Calculated properties

Calculations on non-crystalline Si₁₈Ge₁₃Se₄₇Te₂₂ with r2SCAN+rVV10 (remark: a learned potential made the glass) yield a vibrational entropy S_vib at 300 K of 4.73 k_B per atom and a zero-point energy (ZPE) of 31.8 meV per atom.

Calculations on non-crystalline 43.9Ta₂O₅–56.1MgO (mol%) with r2SCAN+rVV10 (remark: a learned potential made the glass) yield a vibrational entropy S_vib at 300 K of 2.31 k_B per atom and a zero-point energy (ZPE) of 72.3 meV per atom.